Calculated properties

crystal	symmetry	system	functional	remark	electronic heat capacity coefficient γ [mJ/(mol K²)]
V2Al	I4/mmm	-	PBEsol+DMFT	-	8.091
In4Fe3RuGa4	Imm2	-	PBEsol+DMFT	-	69.35
Ti3AuN	Pm-3m	+1% biaxial strain in the (001) plane	PBEsol+DMFT	-	20.405
Ta5Ru	Cmmm	-	PBEsol+DMFT	-	11.148
1T-PdSe2	P-3m1	+0.75% shear strain between [0001] and [1-100]	PBEsol+DMFT	-	3.123
Ta4Ru(110) surface	I4/m	5.1 Å film	PBEsol+DMFT	-	26.285
MnCo5P	P4/mmm	-	PBEsol+DMFT	-	50.778
Ni2SnSb	P-6m2	+2.4% biaxial strain in the (0001) plane	PBEsol+DMFT	-	5.916
IrRhAl4	-	(010)-cut slab, about 7 Å thick (on the ordered crystal's own axes)	PBEsol+DMFT	-	5.118
NaFeP	P4/nmm	-	PBEsol+DMFT	-	3.648
Co5Al	P-62m	-	PBEsol+DMFT	-	62.22
SrIrNiSb2	P4/nmm	(100) surface, 6.8 Å film	PBEsol+DMFT	-	12.750
MoAl2	Pmmn	-	PBEsol+DMFT	-	2.733
Y2CoPtC	P4/mmm	-	PBEsol+DMFT	-	7.030
ScTiSi	-	(001)-cut slab, about 7 Å thick (on the ordered crystal's own axes), with Zr for the outermost Sc	PBEsol+DMFT	-	6.984
Hf2CrB6(10-10) surface	P6/mmm	13.8 Å film	PBEsol+DMFT	-	48.474
MoPt2Ag	P4/mmm	-	PBEsol+DMFT	-	6.300
PdSeI2	P21/m	-	PBEsol+DMFT	-	1.244
VCuPd2	F222	-	PBEsol+DMFT	-	26.576
VIr5	P4/mmm	-	PBEsol+DMFT	-	13.554
BaSrLiRuO6	F-43m	-	PBEsol+DMFT	-	18.60
HfV2S2Se3Te	Cm	-	PBEsol+DMFT	-	47.358
Rh4InAl3	P4/mmm	-	PBEsol+DMFT	-	8.208
Ru5Mn3	I4/mmm	-	PBEsol+DMFT	not the ground state	65.808